Hf2TiPt2NiAl3 (Amm2) | BLYP | unit cell volume (Z = 2): 308.5 Å³